Experiments find that YbNi2B2C (heavy fermion, below 1 K) has a Sommerfeld coefficient of 530 mJ/(mol K²).
Experiments find that Ag has a Sommerfeld coefficient of 0.65 mJ/(mol K²).
Experiments find that V2AlC (MAX phase) has a Sommerfeld coefficient of 9.1 mJ/(mol K²).
Experiments find that UCd11 (normal state, extrapolated to 0 K) has a Sommerfeld coefficient of 840 mJ/(mol K²).
Experiments find that Ce2Au3Sn6 (Cmcm, polycrystal, La2Zn3Ge6 type) has a Sommerfeld coefficient of 700 mJ/(mol K²).
Experiment gives YbCo2Zn20 a Sommerfeld coefficient of 7800 mJ/(mol K²).
Experiments find that CePd2Si2 (I4/mmm, ThCr2Si2 type) has a Sommerfeld coefficient of 62 mJ/(mol K²).
Experiments find that Ag (fcc) has a Sommerfeld coefficient of 0.66 mJ/(mol K²).
Experiment gives Mo6Se8 (Chevrel phase, derived from jump at Tc with strong-coupling correction) a Sommerfeld coefficient of 44 mJ/(mol K²).
Experiments find that URu2Si2 (I4/mmm, ThCr2Si2 type, fit at 2 to 17 K, in the hidden-order state) has a Sommerfeld coefficient of 60 mJ/(mol K²).
Experiment gives SmCr2Al20 (Fd-3m, CeCr2Al20 type, heavy-fermion ordered state, below transition) a Sommerfeld coefficient of 1000 mJ/(mol K²).
Experiments find that Nb0.9848O0.0152 has a Sommerfeld coefficient of 6.9 mJ/(mol K²).